Q: What does SevenNet-0+D3(BJ) (machine-learned potential) give for ZnSiSb2 (I-42d) (+1% biaxial strain in the (100) plane, other dimensions held)?
A: The lowest optical phonon at the zone centre (negative if imaginary) is 40.53 cm⁻¹.

Q: What does PBEsol give for ordered Hf0.25Zr0.75N (C2/m) (-0.75% [100] uniaxial strain)?
A: The calculated band gap is 0.00 eV.

Task: estimate the r2SCAN+rVV10 result for TaB2 (10-11)/NdPdBi (110).
Answer: shortest distance across 2.21 Å and interface dipole 0.98 eV

Q: What does HSE06 give for lithium metaborate (I-42d)?
A: The electronic permittivity is 2.78, the lowest optical vibration at Γ is 310 cm⁻¹ and the highest vibration at Γ, with the longitudinal shift is 1233 cm⁻¹.

Task: estimate the r²SCAN result for CsRb2GdF6 (C2/m).
Answer: volume 22.9 Å³/atom

Task: estimate the r²SCAN result for lanthanum borogermanate stillwellite (P31) (evaluated at temperature T = 300 K).
Answer: cubic forces at classical thermal displacements percent of harmonic 14, four phonon percent of heat carrying phonons scattering 9 and tunnelling percent of conductivity 14

Task: estimate the r2SCAN + spin-orbit coupling result for holes in GeAsS (Pnna).
Answer: Seebeck coefficient at 300 K (doping 1e+18 per cm³) 608 μV/K, Seebeck coefficient at 300 K (doping 1e+19 per cm³) 414 μV/K, Seebeck coefficient at 300 K (doping 1e+20 per cm³) 245 μV/K and Seebeck coefficient at 300 K (doping 1e+21 per cm³) 116 μV/K

Q: What does r²SCAN give for ReN (Pm-3m)?
A: The density is 15.14 g/cm³, the energy above competing phases is 26 meV/atom, the cohesive energy is 6.21 eV/atom and the states at Fermi level is 0.51 per eV per atom.